First-principles data

Formula, Symmetry, System, Method, κ_L along a in a single 100 nm grain [W m⁻¹ K⁻¹], b-axis lattice thermal conductivity of a single 100 nm grain [W m⁻¹ K⁻¹], Intragrain lattice thermal conductivity along c for a grain size of 100 nm [W m⁻¹ K⁻¹]
Cu6TaVS8, P-4m2, at 300 K, r²SCAN, 2.4, 2.4, 2.6
Fe2GeO4, I41/a, at 600 K, r²SCAN+U, 5.2, 5.2, 4.9
BaMg3GeN4, Cm, at 300 K, r²SCAN, 3.2, 6.8, 3.1
2H-CuInO2, P63/mmc, at 300 K, r²SCAN, 11, 11, 18
Ca5MnSe6, C2/m, at 300 K, r²SCAN+rVV10, 3.0, 2.7, 3.1
Ba2CrWO6, "I4/mmm, no. 139", at 600 K, r²SCAN+U, 2.4, 2.4, 1.4
K2Mn3V2O8(CO3), "P63/m, no. 176", at 600 K, r²SCAN+U, 1.3, 1.3, 1.4
EuCrO4, I41/amd, at 600 K, r²SCAN, 2.2, 2.2, 2.7
monoclinic lanthanum disulfide, -, at 300 K, r²SCAN, 2.0, 2.5, 2.1
Ca2NI, P63/mmc, at 600 K, r²SCAN, 2.0, 2.0, 0.96
arsenopyrite-type FeAsSe, -, at 300 K, r²SCAN, 14, 14, 14
LaAsP4, "P21/m, no. 11", at 600 K, r²SCAN, 1.0, 2.0, 1.6